Computed values

Crystal; Symmetry; Method; Energy above hull [meV/atom]; Cohesive energy [eV/atom]; States at Fermi level [per eV per atom]; Unenhanced Sommerfeld coefficient [mJ/(mol K²)]; Density [g/cm³]; Formation energy with spin-orbit coupling [eV/atom]
In8Ga3Sn4; P-4m2; r²SCAN; 98; 2.62; 0.42; 14.8; 6.95; 0.100